Simulation summary

| formula | space group | system | functional | result |
|---|---|---|---|---|
| Mn2FeIr2CoAlGa | Pmm2 | SL with (m, n) = (1, 1) | PET-OMat-S (machine-learned potential) | Hill shear modulus 86.94 GPa; VRH Young's modulus 225.6 GPa; highest Γ-point phonon frequency of the simulation cell 342.1 cm⁻¹; Voigt-Reuss-Hill Poisson ratio ν_VRH 0.298; polycrystalline longitudinal elastic wave velocity vl 5.142 km s⁻¹; polycrystalline shear wave velocity 2.760 km s⁻¹ |
| GaAl7N8 | Cm | Er incorporated on the Ga sublattice | r²SCAN with HSE06 band edges | ZPL position for electron capture by a center of charge +1 4.81 eV; relaxation energy E_rel (electron capture, initial charge +1) 0.62 eV; mean phonon energy ħω for electron capture at q = +1 70 meV; Huang–Rhys factor S (lower bound, electron capture, q = +1) 8.9; classical barrier for nonradiative electron capture in the +1 charge state 7.04 eV; free-to-bound emission peak (radiative electron capture, initial q = +1) 4.19 eV |
| Ti2PdPtSn2 | Pm | 119Sn Mössbauer spectrum | r²SCAN | mean IS (vs. CaSnO3 or SnO2) 1.50 mm/s |
| Cm4SiS3 | I4/mmm | - | r²SCAN | Cm spin moment magnitude (with SOC) 6.56 μB |